Ni₇Sb (P-6m2, No. 187) by PBEsol+DMFT -> largest local d moment surviving at long times in the paramagnet 0.355 Bohr magnetons, maximum equal-time d-shell moment 1.042 Bohr magnetons, quasiparticle mass enhancement factor m*/mb 2.013